r2SCAN meta-GGA predicts that Sr2Pd(OH)8 [P21/c] has a ΔE_hull of 0.0 meV atom⁻¹, a cohesive energy (E_coh) of 4.07 eV atom⁻¹ and a calculated density of 3.86 g cm⁻³.

r²SCAN+rVV10 predicts that CsAg2TcCl8 [P-1] has a ΔE_hull of 53 meV atom⁻¹, a cohesive energy (E_coh) of 3.13 eV atom⁻¹ and a calculated density of 3.76 g cm⁻³.

r2SCAN meta-GGA gives Y4COS2 [P2/m] a T_lum (film thickness 10 nm) of 71 %, a spectral width of the hyperbolic regime of 0.00 eV and an absorptive part ε2 of the interband dielectric function averaged from 800 to 2500 nm of 12.

r2SCAN meta-GGA predicts that Sc4In2O9 [P-3c1] has a static relative permittivity of 16.3.

r2SCAN meta-GGA predicts that BaZrO3 (BZO) [R-3] has a NN Zr–O separation of 2.07 Å and a NN Ba–O separation of 2.60 Å.

r2SCAN meta-GGA predicts that SrPt3Cu2 [P6/mmm] has an interband ε2 at 3 eV of 12 and an interband ε2 at 5 eV of 4.7.

r²SCAN+U gives Y2MgMnO6 [P21/c] (at T = 600 K) a κph ∥ a of 3.6 W m-1 K-1, a κL along b of 3.5 W m-1 K-1 and a LTC along the c-axis of 3.6 W m-1 K-1.

PBEsol+DMFT gives 1T-niobium disulphide a max. long-lived d moment (PM state) of 0.157 μ_B, a maximum instantaneous local moment of a d shell of 1.674 μ_B and an effective mass enhancement of 1.113.